Formula	Symmetry	System	Functional	Remark	Result	experiment
LiNb2O5	Cmcm	-	DFT (r2SCAN)	-	formation energy -2.75 eV atom⁻¹	-
Zn3InGaO6	R3m	substitutional Mg impurity at the Ga site, at the chemical potential limit most favorable to the defect	r²SCAN with HSE06 band edges	further charges may be stable	E_f(q = +1, EF = E_VBM) 1.97 eV; E_f(q = 0, EF = E_VBM) 1.37 eV; E_f(q = -1, EF = E_VBM) 1.89 eV	-
rock-salt TmAs	Fm-3m	-	vdW-DF2	-	formation energy -1.46 eV atom⁻¹	formation enthalpy -72.8 kcal/mol (NaCl structure)
MgZn(TeO3)2	C2/c	-	DFT (r2SCAN)	-	average electron effective mass 1.30 m_e	-
Ti8ON3	C2/m	-	DFT (r2SCAN)	-	volume per atom 12.3 Å^3/atom	-
CaLa2MgNi	P4/mmm	-	DFT (r2SCAN)	-	density of states at the Fermi level 1.06 per eV per atom	-
Sr2CeBiO6	P21/c	-	DFT (r2SCAN)	-	ħω_p (intraband, unscreened) 1.52 eV; smallest principal Drude plasma energy ħω_p 1.42 eV; lowest volume plasmon energy Ep 0.64 eV; threshold photon energy ħω_ib for interband absorption 1.38 eV; spectral width of the transmission window above the plasmon 0.74 eV; solar absorptivity of the opaque material 81 %	-
Ca2AgGa	Fm-3m	-	DFT (r2SCAN)	-	density of states at the Fermi level 0.60 per eV per atom	-
ScCo4In	P6_3mc	-	DFT (r2SCAN)	-	volume per atom 13.8 Å^3/atom	-
Rb2SeCl4I2	I4/m	-	DFT (PBEsol)	-	GH 2.70 GPa; Young's modulus (Voigt–Reuss–Hill average) 7.46 GPa; elastic modulus C11 19.21 GPa; elastic modulus C12 6.92 GPa; elastic modulus C13 9.25 GPa	-
MgP2O6 (magnesium metaphosphate)	C2/c	(010) slab, 2 O termination above Mg, from the bulk band edges	DFT (r2SCAN)	-	VBM depth below vacuum 9.96 eV	-
FeCo6Ga	P-6m2	-	DFT (r2SCAN)	-	volume per atom 11.2 Å^3/atom	-
BaCu4Se4	I4/m	-	DFT (r2SCAN)	-	spectral reflectance R(λ) at 450 nm 25 %; spectral reflectance R(λ) at 550 nm 21 %; spectral reflectance R(λ) at 633 nm 15 %; spectral reflectance R(λ) at 650 nm 14 %	-
W2Ir9Pd	P4/mmm	-	DFT (r2SCAN)	-	imaginary part of the dielectric constant due to interband transitions at 3 eV 27; imaginary part of the dielectric constant due to interband transitions at 5 eV 10	-
KVBr5Cl	Imm2	-	hybrid DFT (HSE06)	doubtful: the cell and its end members may not have kept one structure	mixing energy relative to KVCl6 and KVBr6 in the F-43m structure 0.833 meV per atom	-
K2CdGeSe3S	P2	-	PET-OMat-S (machine-learned potential)	-	transverse acoustic velocity vT in polycrystalline form 1.609 km/s; Debye temperature from elastic constants 175.1 K	-
Y2Rh3Ga	R-3m	-	DFT (r2SCAN)	-	electron occupation of the 4p subshell per gallium atom 2.2; DOS-weighted average of E − EF over occupied Ga 4p states -3.24 eV	-
KVMo2O8	C2/c	-	r²SCAN+U	-	volume magnetization μ0M 0.12 T	-
ScSbTe3	Pnma	interstitial H	r²SCAN+rVV10 with HSE06 band edges	-	ZPL energy for hole capture by the 0 charge state 0.91 eV; Franck-Condon shift dFC for capture of a hole by a center of charge 0 0.61 eV	-
Sr3Si2B6O16	P-1	-	DFT (r2SCAN)	-	r2SCAN gap without SOC 6.52 eV	-
Ta2Mn3Si(10-10) slab	P6_3/mmc	8.3 Å slab	HISS	-	DOS within ~0.2 eV of EF 0.368 states/eV per atom; highest spin moment of any atom 4.173 μ_B	-
Sc4CoSb	C2/c	-	DFT (r2SCAN)	-	N(EF) including spin-orbit coupling 0.51 per eV per atom	-
CsMgBi(110) slab	P2_13	-	DFT (r2SCAN)	-	surface energy per unit area 0.28 J m-2	-
Mn5S6	C2/m	-	DFT (r2SCAN)	-	Mn-3d N(EF) per eV per Mn atom 0.23; S-3p N(EF) per eV per S atom 0.31	-